compound; space group; theory; remark; magnetic moment per formula unit [μB]
orthorhombic Hf3As2; #62; r2SCAN; -; 0.00
MgAgAs-type NiErSb; -; r2SCAN; other calculations of this phase find no net moment; 3.00
rhombohedral ZnSmAsO; #166; HSEsol; 4f moments left out; 0.00
tetragonal TlPt3As; #99; r²SCAN+rVV10; -; 0.00
La2Mn2GaGe3; I-4m2; r2SCAN; -; 0.05
triclinic V3Se4; #2; r2SCAN; "doubtful: it relaxed to a cell whose proportions differ from the given one's by over 8%; another spin order may be lower"; 4.00
monoclinic Ti2Zr8Na11S24; #12; PBEsol; the magnetic order is undecided; 2.53
CrTi4N5; C2/m; r2SCAN; -; 0.00
pyrite cobalt disulphide; -; PBEsol; -; 0.82
monoclinic SnNi3Li2O8; #12; r²SCAN+U; -; 2.00
orthorhombic Mn3Cs2Te4; #72; r²SCAN+rVV10; -; 0.00
trigonal V6GeSn5; #156; LDA; "doubtful; another spin order may be lower"; 0.71